ordered Hf0.75Zr0.25C in P4/mmm, No. 123, neutral Zr vacancy, 32-atom host supercell | DFT-r2SCAN | N(E) within ~0.4 eV of EF: 0.229 states/eV per atom
Cu3In3O8 in P21/c, at 300 K | DFT-r2SCAN | phonon thermal conductivity in the a direction inside one 100 nm grain: 5.4 W m⁻¹ K⁻¹ | b-axis lattice thermal conductivity of a single 100 nm grain: 4.2 W m⁻¹ K⁻¹ | κL ∥ c (within one 100 nm grain): 4.4 W m⁻¹ K⁻¹
vacancy-ordered double perovskite cesium tellurium iodide, Tb incorporated on the Te sublattice | r2SCAN+rVV10 with HSE06 band edges (remark: further charges may be stable) | zero-phonon energy for electron capture at a centre of charge 0: 1.03 eV | reorganisation energy λ for electron capture by a centre of charge 0: 0.79 eV | average vibrational quantum for electron capture by a centre of charge 0: 11 meV | lower bound on the Huang–Rhys factor S for electron capture in charge state 0: 73.6 | classical ΔEb for nonradiative electron capture at charge 0: 0.02 eV
Zn3AsP in P2_1/m, No. 11 | DFT-r2SCAN | hole mass mh at 20 degrees from [101]: 0.11 m_0 | m*h,b: 0.63 m_0 | hole mass mh at 3 degrees from [10−1]: 1.2 m_0
tetragonal TlInTe2 in I4/mcm | DFT-r2SCAN | ΔHf: -0.49 eV/atom
ramsdellite TiO2 in Pnma, at 5 GPa | DFT-PBEsol | minimum optical phonon frequency ω_min at the Γ point (imaginary modes negative): 82.99 cm-1
Ti5Rh4Cu in P4/mmm, No. 123 | DFT-r2SCAN | d ln μ/d ln V of the magnetic moment μ: 7.26 | hydrostatic bulk modulus: 183 GPa
HfTaCu in P4/nmm, No. 129 | DFT-r2SCAN | per-atom electron population of the occupied Hf(5d) states: 3.2 | EF-referenced center of mass of the occupied Hf 5d partial DOS: -2.08 eV | per-atom electron population of the occupied Ta(5d) states: 4.1 | EF-referenced center of mass of the occupied Ta 5d partial DOS: -1.68 eV | per-atom electron population of the occupied Cu(3d) states: 9.7 | EF-referenced center of mass of the occupied Cu 3d partial DOS: -3.42 eV